DFT results

r²SCAN predicts that glassy Si0.37Al0.33La0.3O1.685 (remark: a learned potential made the glass) has a static dielectric constant of 11.426.